Simulation summary

Li1 P2 Sb1 Se6 (R-3, No. 148); DFT-r2SCAN; volume of the unit cell (hexagonal axes, Z = 6): 1579 Å³; volume per atom: 26.31 Å³
Au1 Hf1 In1 Ir1 (F-43m, No. 216); DFT (LDA); volume of the unit cell (16 atoms): 278.0 Å³
PtPd2NiSi4 (Pm); DFT (LDA); volume of the unit cell: 109.5 Å³; number of atoms in the cell: 8; volume per atom: 13.68 Å³
Ge2 Mn2 U1 (I4/mmm, No. 139); MACE-MPA-0 (machine-learned potential); volume of the unit cell: 165.6 Å³; number of formula units Z: 2
TaWCN (P31m); PET-OMAD-S (machine-learned potential); volume of the unit cell (12 atoms): 126.3 Å³
Ga1 Mg1 N21 O1 P12 (P21/m, No. 11); r2SCAN+rVV10; volume of the unit cell (72 atoms): 728.6 Å³; volume per atom: 10.12 Å³
ilmenite-type MgTiO3; DFT-r2SCAN; volume of the unit cell (hexagonal axes, 30 atoms): 306.8 Å³
La8 S9 Se3 (Pm, No. 6); N12; volume of the unit cell: 498.3 Å³; number of formula units Z: 1
NaVO3 (Pm); r2SCAN+U; volume of the unit cell (Z = 1): 58.45 Å³; volume per atom: 11.69 Å³
TiSi2-type TiGe2; DFT-r2SCAN; volume of the unit cell: 379.9 Å³; number of formula units Z: 8; volume per atom: 15.83 Å³
C1 Ge3 Hf1 Si3 (Pmm2, No. 25); MACE-MPA-0 (machine-learned potential); volume of the unit cell (8 atoms): 157.2 Å³; volume per atom: 19.64 Å³
Al3 Ca2 Mg1 Ni4 (P-4m2, No. 115); DFT-PBEsol; volume of the unit cell (Z = 1): 170.0 Å³
Co2 Ni1 Pt1 Si4 (Pm, No. 6); SevenNet-l3i5 (machine-learned potential); volume of the unit cell: 102.2 Å³; number of formula units Z: 1
Cs4 F9 H3 La2 Na2 (Pm-3m, No. 221); DFT-r2SCAN; volume of the unit cell (Z = 2): 804.8 Å³
Cd2 Ni3 Si1 (R-3m, No. 166); DFT-r2SCAN; volume of the unit cell (hexagonal axes, 18 atoms): 243.6 Å³
Al1 Ga1 Sc1 (Pnma, No. 62); DFT-PBEsol; volume of the unit cell: 212.1 Å³; number of atoms in the cell: 12
Ag1 Ba2 O4 Sc1 (P4/mmm, No. 123); DFT-HSE06; volume of the unit cell (Z = 1): 143.3 Å³
As1 O6 Pr3 (Cmc21, No. 36); DFT-r2SCAN; volume of the unit cell (Z = 4): 657.6 Å³
Co4 Fe4 Ge3 Si1 (Pm, No. 6); DFT-r2SCAN (remark: doubtful); volume of the unit cell (12 atoms): 141.4 Å³
Ca1 La2 Pd1 Pt2 Sn3 (Amm2, No. 38); DFT-PBEsol; volume of the unit cell: 406.8 Å³; number of formula units Z: 2; volume per atom: 22.60 Å³
Sc1 Te4 Y1 (C2/c, No. 15); DFT-PBEsol; volume of the unit cell (Z = 4): 657.8 Å³
Al1 La1 Te2 (Pm, No. 6); TPSSh; volume of the unit cell: 116.6 Å³; number of formula units Z: 1
Ca5 Rh1 Sm2 (P21/m, No. 11); DFT-PBEsol; volume of the unit cell (Z = 2): 576.0 Å³
K1 Na3 Se2 (P-4m2, No. 115); DFT (LDA); volume of the unit cell: 163.7 Å³; number of formula units Z: 1
S1 Te1 W1 (P63mc, No. 186); PBE+D3(BJ); volume of the unit cell (6 atoms): 121.8 Å³
rock-salt SrSe (Fm-3m); r2SCAN+rVV10; volume of the unit cell (8 atoms): 243.3 Å³
Al1 Cu1 Ni1 Ti1 (P4mm, No. 99); DFT-PBE; volume of the unit cell (Z = 1): 53.65 Å³
B5 Be1 Zr3 (Amm2, No. 38); DFT-r2SCAN; volume of the unit cell (Z = 2): 193.1 Å³; volume per atom: 10.73 Å³
Cd2Zn8S8TeSe (Pm); PET-OMat-S (machine-learned potential); volume of the unit cell: 451.6 Å³; number of formula units Z: 1
Ge1 Li2 O4 Zn1 (I-42m, No. 121); DFT-HSE06; volume of the unit cell (Z = 2): 171.5 Å³; volume per atom: 10.72 Å³
Co1 O2 Zn1 (P-6m2, No. 187); DFT (LDA); volume of the unit cell: 42.62 Å³; number of atoms in the cell: 4
Ga3 Hg3 I3 Se1 Te2 (P31m, No. 157); optB88-vdW; volume of the unit cell: 395.8 Å³; number of atoms in the cell: 12